DFT results

Q: What does r2SCAN+U give for TaInNi2O6 [R3, no. 146]?
A: The net moment per formula unit is 0.00 μB.

Task: estimate the r2SCANh result for CuGeF6 [P-31c] (remark: another spin order may be lower).
Answer: net moment per formula unit 1.00 μB

Task: estimate the DFT (r2SCAN) result for Mg3La5N7 [P63/mmc, no. 194].
Answer: net moment per formula unit 0.00 μB

Q: What does DFT (r2SCAN) give for AlPtY2 [Amm2, no. 38]?
A: The net moment per formula unit is 0.00 μB.

Task: estimate the DFT (r2SCAN) result for Cu2GeSe2S [Cmc21, no. 36].
Answer: net moment per formula unit 0.00 μB

Q: What does DFT (r2SCAN) give for LaK2Sb3O10 [Pnn2, no. 34]?
A: The net moment per formula unit is 0.00 μB.

Task: estimate the r2SCAN+U+rVV10 result for AgVCl5 [C2/c].
Answer: net moment per formula unit 1.00 μB

Q: What does DFT (r2SCAN) give for Cu2SiO4 [I41/a]?
A: The net moment per formula unit is 0.00 μB.

Q: What does r2SCAN+rVV10 give for NpULiSe4 [Imma, no. 74]?
A: The net moment per formula unit is 6.00 μB.

Q: What does DFT (r2SCAN) give for Co4Ni4Pt [I4/mmm]?
A: The net moment per formula unit is 10.69 μB.

Q: What does DFT (r2SCAN) give for Ga2Ce5Ge [I4/mcm, no. 140] (remark: the magnetic order is undecided)?
A: The net moment per formula unit is 7.26 μB.

Q: What does DFT (r2SCAN) give for LaBiFe2O6 [Cm]?
A: The net moment per formula unit is 0.00 μB.

Q: What does DFT (r2SCAN) give for LiSrScF6 [C2]?
A: The net moment per formula unit is 0.00 μB.

Task: estimate the r2SCAN+rVV10 result for 1T-IrTe2.
Answer: net moment per formula unit 0.00 μB

Q: What does DFT-PBE give for FePtPdNi [P2/m] (remark: another spin order may be lower)?
A: The net moment per formula unit is 4.58 μB.

Task: estimate the LAK result for CdCrSTe [P3m1, no. 156] (remark: another spin order may be lower).
Answer: net moment per formula unit 3.88 μB

Q: What does r2SCAN+U give for RhCu2TeO6 [P-1, no. 2]?
A: The net moment per formula unit is 1.0 μB.

Q: What does DFT (r2SCAN) give for RaUV2N6 [P4/mmm]?
A: The net moment per formula unit is 0.00 μB.

Q: What does rSCAN give for Ti6VSiC4 [P-6m2] (remark: another spin order may be lower)?
A: The net moment per formula unit is 1.22 μB.

Task: estimate the hybrid DFT (HSE06) result for CrSnInH6 [P-6m2, no. 187] (remark: another spin order may be lower).
Answer: net moment per formula unit 1.01 μB

Task: estimate the r2SCAN+rVV10 result for Ca2LiCl5 [P-1, no. 2].
Answer: net moment per formula unit 0.00 μB

Task: estimate the DFT (r2SCAN) result for Fe3MgC [R-3m, no. 166].
Answer: net moment per formula unit 0.00 μB

Q: What does DFT (r2SCAN) give for SnCd8Ag2La [I41/amd, no. 141]?
A: The net moment per formula unit is 0.00 μB.

Task: estimate the optB88-vdW result for Sc2NiGaO6 [R3] (remark: another spin order may be lower).
Answer: net moment per formula unit 1.00 μB